Cu3MoAsSe3 [R3m], elements: metals by r2SCAN (remark: another defect is cheaper) -> E_form of the lowest-energy stoichiometric antisite pair 2.58 eV
DyLi₃As₂ [P3̄m1] by r2SCAN (remark: another defect is cheaper) -> E_form of the lowest-energy stoichiometric antisite pair 2.20 eV
ZnAg₂GeS₄ [Pmn2₁] by r2SCAN+rVV10 -> E_form of the lowest-energy stoichiometric antisite pair 0.43 eV
Mn3In3TiSbO12 [P1] by r2SCAN+U -> E_form of the lowest-energy stoichiometric antisite pair -0.15 eV
BiScTe3 [R3m] by r2SCAN -> E_form of the lowest-energy stoichiometric antisite pair 0.02 eV
CdRbAs [P4/nmm], elements: metals by r2SCAN+rVV10 -> E_form of the lowest-energy stoichiometric antisite pair 3.31 eV